Q: What does r²SCAN + SOC give for InAsSe (Pnma) (remark: The undoped crystal's own electrons and holes change the coefficient by 10 μV/K or more up to 10¹⁸ per cm³ at 900 K, and the second set's often at heavier doping and lower temperature too. Those values hang on the gap, and on giving electrons and holes the same relaxation time. r2SCAN usually makes a gap too narrow. HSE06 gives these bands a gap of 1.22 eV)?
A: The undoped thermopower S at 600 K with relaxation time inversely proportional to the DOS is -772 μV K⁻¹ and the undoped thermopower S at 900 K with relaxation time inversely proportional to the DOS is -532 μV K⁻¹.

Task: estimate the HSE06 + SOC result for wurtzite InAs (P63mc).
Answer: undoped thermopower S at 300 K with relaxation time inversely proportional to the DOS -583 μV K⁻¹, undoped thermopower S at 600 K with relaxation time inversely proportional to the DOS -270 μV K⁻¹ and undoped thermopower S at 900 K with relaxation time inversely proportional to the DOS -173 μV K⁻¹

Task: estimate the r²SCAN + SOC result for PtGeS$_{3}$ (C2/m).
Answer: undoped thermopower S at 900 K with relaxation time inversely proportional to the DOS -719 μV K⁻¹

Task: estimate the r²SCAN + SOC result for BaLa$_{2}$ZnS$_{5}$ (I4/mcm).
Answer: undoped thermopower S at 900 K with relaxation time inversely proportional to the DOS -781 μV K⁻¹

Task: estimate the r²SCAN + SOC result for Ba$_{2}$Ag$_{2}$ZnO$_{2}$Se$_{2}$ (Cmce).
Answer: undoped thermopower S at 900 K with relaxation time inversely proportional to the DOS -805 μV K⁻¹

Q: What does r²SCAN + SOC give for La$_{2}$CuSbS$_{5}$ (Ima2)?
A: The undoped thermopower S at 900 K with relaxation time inversely proportional to the DOS is -793 μV K⁻¹.

Q: What does r²SCAN + SOC give for SbAs$_{3}$Se$_{6}$ (P2$_{1}$/m) (remark: The undoped crystal's own electrons and holes change the coefficient by 10 μV/K or more up to 10¹⁸ per cm³ at 600 K and up to 10¹⁹ at 900 K, and the second set's often at heavier doping and lower temperature too. Those values, of which some even have their sign reversed, hang on the gap, and on giving electrons and holes the same relaxation time. r2SCAN usually makes a gap too narrow. HSE06 gives these bands a gap of 0.91 eV)?
A: The undoped thermopower S at 300 K with relaxation time inversely proportional to the DOS is -914 μV K⁻¹, the undoped thermopower S at 600 K with relaxation time inversely proportional to the DOS is -498 μV K⁻¹ and the undoped thermopower S at 900 K with relaxation time inversely proportional to the DOS is -345 μV K⁻¹.

Task: estimate the HSE06 + SOC result for ordered Sr$_{3}$Sb$_{0.5}$P$_{1.5}$ (P2$_{1}$/m).
Answer: undoped thermopower S at 900 K with relaxation time inversely proportional to the DOS -610 μV K⁻¹

Q: What does r²SCAN + SOC give for scandium(III) sulfide (Sc$_{2}$S$_{3}$) (C2/m)?
A: The undoped thermopower S at 600 K with relaxation time inversely proportional to the DOS is -228 μV K⁻¹ and the undoped thermopower S at 900 K with relaxation time inversely proportional to the DOS is -208 μV K⁻¹.

Task: estimate the r²SCAN + SOC result for CaAl2Si2-type BaMg2As2 (P-3m1).
Answer: undoped thermopower S at 900 K with relaxation time inversely proportional to the DOS -195 μV K⁻¹

Q: What does r²SCAN + SOC give for AgHg$_{2}$AlSe$_{4}$ (I$\bar{4}$2m) (remark: The undoped crystal's own electrons and holes change the coefficient by 10 μV/K or more up to 10¹⁹ per cm³ at 600 K and up to 10²⁰ at 900 K, and the second set's often at heavier doping and lower temperature too. Those values, of which some even have their sign reversed, hang on the gap, and on giving electrons and holes the same relaxation time. r2SCAN usually makes a gap too narrow. HSE06 gives these bands a gap of 0.93 eV)?
A: The undoped thermopower S at 300 K with relaxation time inversely proportional to the DOS is -612 μV K⁻¹, the undoped thermopower S at 600 K with relaxation time inversely proportional to the DOS is -260 μV K⁻¹ and the undoped thermopower S at 900 K with relaxation time inversely proportional to the DOS is -155 μV K⁻¹.

Q: What does r²SCAN + SOC give for Ba2SrAl2As4 (C2/m) (remark: The undoped crystal's own electrons and holes change the coefficient by 10 μV/K or more up to 10¹⁸ per cm³ at 600 K and up to 10¹⁹ at 900 K, and the second set's often at heavier doping and lower temperature too. Those values, of which some even have their sign reversed, hang on the gap, and on giving electrons and holes the same relaxation time. r2SCAN usually makes a gap too narrow. HSE06 gives these bands a gap of 0.76 eV)?
A: The undoped thermopower S at 300 K with relaxation time inversely proportional to the DOS is -747 μV K⁻¹, the undoped thermopower S at 600 K with relaxation time inversely proportional to the DOS is -418 μV K⁻¹ and the undoped thermopower S at 900 K with relaxation time inversely proportional to the DOS is -300 μV K⁻¹.